DFT results

Within DFT-PBEsol, Ag2Pd3Sb in No. 10 is found to have a unit cell volume (6 atoms) of 97.38 Å³.

Within r2SCAN+U, SrCoGe2O6 in R-3 is found to have a unit cell volume (hexagonal axes) of 397.2 Å³ and a number of atoms in the cell of 30.

Within DFT-PBEsol, BiPd2Te in No. 187 is found to have a unit cell volume of 86.31 Å³ and a number of atoms in the cell of 4.

Within DFT (r2SCAN), CaGe2LaNi4 in No. 187 is found to have a unit cell volume (Z = 1) of 141.8 Å³.

Al6LaRh in No. 123 was studied in r2SCAN+rVV10, where its unit cell volume equals 153.2 Å³ and its number of formula units Z equals 1.

Within r2SCAN+U, Cl6Na3Ti in No. 14 is found to have a unit cell volume of 460.0 Å³ and a number of formula units Z of 2.

CoHfInZn in No. 44 was studied in r2SCAN+rVV10, where its unit cell volume equals 125.4 Å³ and its number of atoms in the cell equals 8.

Rb2SnCl2F2 in Pnma was studied in r2SCAN+rVV10, where its unit cell volume equals 741.7 Å³ and its number of formula units Z equals 4.

Within r2SCAN+rVV10, Cl3H2K in No. 44 is found to have a unit cell volume (Z = 2) of 265.9 Å³.

Na3VO4 in Pmn21 was studied in DFT (r2SCAN), where its unit cell volume equals 235.2 Å³, its number of atoms in the cell equals 16 and its volume per atom equals 14.70 Å³.

Within DFT (r2SCAN), Ba2Pd6ZnGe in C2/m is found to have a unit cell volume (Z = 2) of 434.2 Å³.

S2SeZn3 in No. 9 was studied in DFT-PBEsol, where its unit cell volume (24 atoms) equals 484.9 Å³ and its volume per atom equals 20.20 Å³.

ZrO2 in C2/m was studied in rigid-ion Morse (force field), where its unit cell volume equals 361.6 Å³ and its number of atoms in the cell equals 24.

Ga2GeN4Zn in No. 82 was studied in DFT (LDA), where its unit cell volume (16 atoms) equals 177.1 Å³ and its volume per atom equals 11.07 Å³.

Within DFT (r2SCAN), OZr3 in No. 66 is found to have a unit cell volume of 286.1 Å³, a number of atoms in the cell of 16 and a volume per atom of 17.88 Å³.

Ca7HgO48Si8Te8 in No. 149 was studied in r2SCANh, where its unit cell volume equals 844.6 Å³ and its number of atoms in the cell equals 72.

C4Ti3V in No. 65 was studied in DFT (r2SCAN), where its unit cell volume equals 156.6 Å³ and its number of formula units Z equals 2.

Within DFT-PBEsol, body-centered cubic Mo is found to have a unit cell volume (2 atoms) of 30.61 Å³.

Within DFT (r2SCAN), Cu2Si2Tm in No. 139 is found to have a unit cell volume (Z = 2) of 151.8 Å³ and a volume per atom of 15.18 Å³.

MgO4SiZn in No. 62 was studied in hybrid DFT (HSE06), where its unit cell volume equals 294.3 Å³ and its number of atoms in the cell equals 28.

CaGeN4SiZn in No. 82 was studied in hybrid DFT (HSE06), where its unit cell volume equals 190.2 Å³ and its number of formula units Z equals 2.

FNSr2 in No. 166 was studied in DFT (r2SCAN), where its unit cell volume (hexagonal axes, 12 atoms) equals 226.0 Å³.

Within RPBE, tetragonal FeTe in No. 129 is found to have a unit cell volume (4 atoms) of 133.9 Å³.

Within DFT-PBEsol, CuAu-ordered GaP0.5As0.5 is found to have a unit cell volume of 85.33 Å³ and a number of atoms in the cell of 4.